First-principles data

## InGaSb2 (space group P3m1), (11-20) surface, 4.5 Å film
PBEsol+D3 results
remark: doubtful: it includes the strain energy of another functional's geometry
specific surface energy: 0.49 J/m²

## KLa4NbO15Ti3 (space group P-3), (01-16) surface plane
r²SCAN results
specific surface energy: 1.13 J/m²

## CaMnSi (space group P4/nmm), (100) surface plane, slab thickness = 5.9 Å
MACE-MPA-0 (machine-learned potential) results
specific surface energy: 1.10 J/m²

## wurtzite InP, (10-10) surface plane, slab thickness = 10.8 Å
PBE+D3 results
specific surface energy: 0.67 J/m²
observed: InP (F-43m): surface energy 0.86 J/m² (single crystal, (110) face, indentation bend fracture)

## Bi2CsPd3 (space group P-3m1), (0001) surface plane
r2SCAN+rVV10 results
specific surface energy: 0.43 J/m²

## BMn2 (space group I4/mcm), (101) surface plane, spin polarization neglected
GGA-PBE results
specific surface energy: 3.57 J/m²

## C54-Si2Ti, (001) surface plane, slab thickness = 4.3 Å
WC results
remark: doubtful: it includes the strain energy of another functional's geometry
specific surface energy: 2.00 J/m²

## Heusler Co2FeGe (space group Fm-3m), (110) surface plane, slab thickness = 6.0 Å
GGA-PBEsol results
specific surface energy: 1.95 J/m²